DFT results

crystal  space group  system  functional  remark  result
YOF  Pnma  O on F's site  r2SCAN with HSE06 band edges  -  unpaired electron number in the q = 0 state 1; unpaired electron number in the q = -1 state 0.00
GaAl4Sb5  Imm2  Mn on Ga's site  r2SCAN+rVV10 with HSE06 band edges  further charges may be stable  unpaired electron number in the q = 0 state 4; unpaired electron number in the q = -1 state 5
calcium titanate-type magnesium aluminate  -  Si_Al center  r2SCAN with HSE06 band edges  -  unpaired electron number in the q = +1 state 0.00; unpaired electron number in the q = 0 state 1; unpaired electron number in the q = -1 state 0.00
magnesium molybdenum nitride (Mg3MoN4)  Pmn2_1  Li_Mg center, site 2a at 0 0.16 0  r2SCAN with HSE06 band edges  further charges may be stable  unpaired electron number in the q = 0 state 1; unpaired electron number in the q = -1 state 0.00
lithium rhenium oxide (Li5ReO6)  C2/m  H_i center  r2SCAN with HSE06 band edges  further charges may be stable  unpaired electron number in the q = +1 state 0.00; unpaired electron number in the q = 0 state 1
bismuth tantalum oxide (Bi7Ta3O18)  P1  Co_Ta center, site 1a at 0.19 0.84 0.19  r2SCAN with HSE06 band edges  further charges may be stable  unpaired electron number in the q = 0 state 2; unpaired electron number in the q = -1 state 1; unpaired electron number in the q = -2 state 0.00; unpaired electron number in the q = -3 state 3
Y2Mo4O15  P21/c  Nb on Mo's site, site 4e at 0.12 0.1 0.16  r2SCAN with HSE06 band edges  further charges may be stable  unpaired electron number in the q = +2 state 1; unpaired electron number in the q = +1 state 0.00; unpaired electron number in the q = -1 state 0.00
Ba3OSb2  Pbam  Va_Sb center, site 4h at 0.11 0.98 0.5  r2SCAN+rVV10 with HSE06 band edges  further charges may be stable  unpaired electron number in the q = +1 state 0.00; unpaired electron number in the q = 0 state 1